| crystal | space group | case | functional | remark | surface energy σ [J m-2] | experiment |
|---|---|---|---|---|---|---|
| GeTe3 | P1 | (012) surface | r2SCAN+rVV10 | - | 0.3 | - |
| Zn₉Be₂Mn₂As₂Te₁₀ | P3m1, no. 156 | (10-10) face | r2SCAN+rVV10 | - | 0.7 | - |
| ST12 germanium | - | (100) face, outermost layer Ge, subsurface Ge, Ge and Ge | DFT (r2SCAN) | - | 1.0 | Ge (Fd-3m): surface energy 1.06 J/m² ({111} implied) |
| InAu₅Sb₂ (indium gold antimonide) | P2₁/m, no. 11 | (100) face, 9.7 Å thin film | HSE12s | doubtful: it includes the strain energy of another functional's geometry | 0.4 | - |
| Sr3Al2SnGe | Imm2 | (100) surface, 8.7 Å film | DFT (PBEsol) | - | 0.9 | - |
| Sc₃P₂ (scandium phosphide) | Pnma, no. 62 | (100) face, outermost layer Sc, subsurface ScP | DFT (r2SCAN) | - | 1.4 | - |
| NaCdBSe₃ | Cc, no. 9 | (11-2) face | r2SCAN+rVV10 | - | 0.4 | - |
| SrLaGa4 | P6/mmm | (10-10) surface, ending in half a plane of SrLa over 2 Ga | DFT (r2SCAN) | - | 1.2 | - |
| Mg₁₆Ga₇AlP₈N₃₂ | Cm, no. 8 | (110) face | DFT (r2SCAN) | - | 1.5 | - |
| Rb₂CdSnTe₄ (rubidium cadmium tin telluride) | I-42m, no. 121 | (100) face, 13.1 Å thin film | hybrid DFT (HSE06) | - | 0.2 | - |
| rhombohedral lanthanum ferrite | - | (12-32) face | DFT (r2SCAN) | - | 1.2 | - |
| ZrW₂N₄ (zirconium tungsten nitride) | Pbcn, no. 60 | (001) face | DFT (r2SCAN) | - | 2.7 | - |
| Si₂BP | I-42d, no. 122 | (114) face | DFT (r2SCAN) | may be polar | 1.8 | - |
| potassium hexafluoroniobate | P4₂/mcm, no. 132 | (110) face, outermost layer F, subsurface 2 F | DFT (r2SCAN) | - | 0.2 | - |
| Y-Rh-In-Al compound Y₃RhIn₂Al₃ | P-62m, no. 189 | (10-10) face, 12.3 Å thin film | DFT (r2SCAN) | - | 1.2 | - |
| W-Mn-Ni compound WMnNi₂ | I4/mmm, no. 139 | (100) face, 7.1 Å thin film | DFT (r2SCAN) | doubtful: it includes the strain energy of another functional's geometry | 2.5 | - |
| CuAt | F-43m, no. 216 | (311) face | r2SCAN+rVV10 | perhaps lowered by a distortion | 0.3 | - |
| Au-Ag compound AuAg₃ | C2/m, no. 12 | (010) face, 4.3 Å thin film | DFT (PBEsol) | - | 1.2 | - |
| ZrTi₃N₄ (zirconium titanium nitride) | Cmmm, no. 65 | (010) face | DFT (r2SCAN) | - | 1.5 | - |
| MgTa2N3 | P63/mcm | (11-22) surface | DFT (r2SCAN) | - | 2.5 | - |
| Sc-Mg-Ag compound Sc₄MgAg₃ | Pmmm, no. 47 | (112) face | DFT (r2SCAN) | - | 1.2 | - |
| La-Mg-Pt-Ag compound La₂Mg₄PtAg | Amm2, no. 38 | (010) face, outermost layer La₂Mg₄PtAg, subsurface La₂Mg₄PtAg | DFT (r2SCAN) | - | 1.0 | - |
| sillenite Bi₁₂GeO₂₀ | - | (110) face | DFT (r2SCAN) | perhaps lowered by a distortion | 0.8 | - |
| TbCu₃S₃ (terbium copper sulfide) | R-3, no. 148 | (0001) face | DFT (r2SCAN) | - | 0.4 | - |